crystal & symmetry & functional & result \\
\hline
Sr2Ir4GeSb3 & P-4m2 & r2SCAN meta-GGA & cell volume V 212.0 Å³; number of atoms in the cell 10 \\
PbTa2SiC2Ge2 & P2 & PET-MAD-S 1.6 (machine-learned potential) & unit cell volume (Z = 1) 152.1 Å³; volume per atom 19.01 Å³ \\
EuCuCl4 & Fddd & r2SCAN+rVV10 & unit cell volume (48 atoms) 1182 Å³ \\
ordered W0.5Mo0.5Se2 & P-3m1 & PBE+D3(BJ) & unit cell volume (12 atoms) 237.6 Å³ \\
Ru5Rh7 & Cmmm & r2SCAN+rVV10 & cell volume (24 atoms) 324.2 Å³; volume per atom 13.51 Å³ \\
HgMoIr2 & P4/mmm & PET-OMat-S (machine-learned potential) & conventional cell volume (Z = 1) 65.16 Å³; volume per atom 16.29 Å³ \\
VPd & Pmma & rev-vdW-DF2 & unit-cell volume (Z = 2) 56.20 Å³ \\
Au3Si & Fm-3m & DFT (PBEsol) & cell volume V 271.9 Å³; number of atoms in the cell 16 \\